First-principles data

| crystal | space group | system | method | remark | result |
|---|---|---|---|---|---|
| barium selenide Ba2Se3 | Cmc21 | - | r2SCAN+rVV10 shifted to the HSE06 gap | - | computed onset above band gap 0.11 eV; onset of direct absorption at 10 per μm 2.36 eV; direct absorption at 589 nm 0.027 per μm; efficiency of an ideal solar cell 0.5 μm thick by direct absorption 17.4 % |
| zinc palladium scandium oxide ZnPdScO4 | C2/c | - | DFT (r2SCAN) | - | isochoric specific heat at 298 K 0.487 J/(g K) |
| double perovskite Sr2HoNbO6 | - | - | DFT (r2SCAN) | - | electron mass (along b) 0.92 m_e; electron mass (at 2° from a) 1.0 m_e; electron mass (at 2° from the normal to the ab plane) 1.2 m_e |
| ilmenite-type ZnTiO3 | - | (0001) surface | DFT (r2SCAN) | - | surface ionization energy 6.6 eV |
| ScNiBi(110)/potassium iodide (110) junction | - | - | r2SCAN+rVV10 with HSE06 band edges | - | valence offset (film less substrate) 3.84 eV; conduction offset (film less substrate) -0.67 eV |
| Bi2NiSiS6 | P21/c | - | r2SCAN+rVV10 | - | largest atomic moment 1.39 μB; magnetisation 0.00 T |
| C16H16N2O2Pd | P21/c | - | r2SCAN+rVV10 shifted to the HSE06 gap | - | refractive index at long wavelengths 1.97; electronic permittivity 3.87; refractive index at 589 nm 2.09; birefringence at long wavelengths 0.571; birefringence at 589 nm 0.746; Abbe number 8.7 |
| intermetallic VIr2Ga | Fm-3m | - | r2SCAN+SOC | - | computed band gap 0.0 eV |
| anatase TiO2 | I41/amd | Mg_{Ti}–Al_{Ti} complex | hybrid DFT (HSE06) | the host may rearrange around Al_Ti–Mg_Ti(+1); a lower state of Al_Ti–Mg_Ti(+1) may be missing; the host may rearrange around Mg_Ti(+1) | binding energy (positive if they attract) (Al_Ti(0) + Mg_Ti(+1) → Al_Ti–Mg_Ti(+1)) 1.55 eV |
| Ba8As3PCl4 | R-3m | - | r2SCAN+rVV10 shifted to the HSE06 gap | - | refractive index at long wavelengths 2.36; electronic permittivity 5.59; refractive index at 589 nm 2.70; birefringence at long wavelengths 0.014; birefringence at 589 nm 0.028; onset of direct absorption at 1 per μm 1.74 eV |
| Ca2VO4Cl | Pbcm | - | r2SCAN shifted to the HSE06 gap | - | refractive index at long wavelengths 1.88; electronic permittivity 3.55; refractive index at 589 nm 1.92; birefringence at long wavelengths 0.043; birefringence at 589 nm 0.046; Abbe number 32 |
| intermetallic RhIr2Pt | P4mm | - | DFT (r2SCAN) | - | states at the Fermi level per eV per atom of its element (Rh 4d) 1.09; states at the Fermi level per eV per atom of its element (Ir 5d) 0.92; states at the Fermi level per eV per atom of its element (Pt 5d) 0.79 |
| Ba5SiSb2 | Pnma | - | r2SCAN+rVV10 shifted to the HSE06 gap | - | computed onset above band gap 0.08 eV; onset of direct absorption at 10 per μm 1.32 eV; direct absorption at 589 nm 39 per μm; efficiency of an ideal solar cell 0.5 μm thick by direct absorption 28.3 % |
| Ag2SnSeS2 | Cmc21 | point defect Vac_{Ag} | hybrid DFT (HSE06) | - | transition level above valence band (0/-1) 0.07 eV; transition level below conduction band (0/-1) 0.97 eV |
| CuAlGeTe4 | I-4 | - | r2SCAN+rVV10 and r2SCAN | - | strongest infrared line 317 cm-1; strongest infrared line's intensity 442 km/mol; total infrared intensity 1131 km/mol; highest polar longitudinal frequency 325 cm-1 |
| orthorhombic LaGaO3 | - | point defect Vac_{Ga} | r2SCAN with HSE06 band edges | further charges may be stable | emission width at 300 K (electron capture at charge -2) 0.63 eV |
| intermetallic Cu3Au2Ga | Cmmm | - | DFT (r2SCAN) | - | computed band gap 0.0 eV |
| ZnIn2TeSe3 | P1 | point defect Al_{Zn}, defect formation energy minimized over growth conditions | r2SCAN+rVV10 with HSE06 band edges | - | formation energy with Fermi level at valence band top (charge +1) -0.70 eV; formation energy with Fermi level at valence band top (charge 0) 0.94 eV; formation energy with Fermi level at valence band top (charge -1) 2.98 eV |
| cobalt manganese niobium selenide Co2MnNb4Se12 | C2/m | - | r2SCAN+rVV10 | - | computed band gap 0.0 eV |
| calcium silicide Ca5Si3 | I4/mcm | (112) surface | DFT (r2SCAN) | - | work function 2.3 eV |
| lithium gadolinium yttrium fluoride Li2GdYF8 | I-4 | - | DFT (r2SCAN) | - | distance to the next conduction band of its spin 0.00 eV; distance to the conduction bottom of the other spin 1.78 eV; hole mass 23 m_e; hole density of states mass 16 m_e; effective density of valence states at 300 K 1.6e+21 per cm³; distance to the next valence band of its spin 0.04 eV |
| intermetallic CaMg2Bi2 | P-3m1 | p-type transport | r2SCAN + spin-orbit coupling | The undoped crystal's own electrons and holes change the coefficient by 10 μV/K or more up to 10¹⁸ per cm³ at 600 K and up to 10¹⁹ at 900 K, and the second set's often at heavier doping and lower temperature too. Those values hang on the gap, and on giving electrons and holes the same relaxation time. r2SCAN usually makes a gap too narrow. HSE06 gives these bands a gap of 0.51 eV | Seebeck coefficient at 600 K (doping 1e+18 per cm³) 380 μV/K; Seebeck coefficient at 600 K (doping 1e+19 per cm³) 264 μV/K; Seebeck coefficient at 600 K (doping 1e+20 per cm³) 115 μV/K |
| yttrium copper oxide YCu3O6 | C2/m | - | DFT (r2SCAN) | - | volume 13 Å³ per atom |
| francium silver fluoride FrAgF6 | R-3m | - | DFT (r2SCAN) | - | computed band gap 2.1 eV |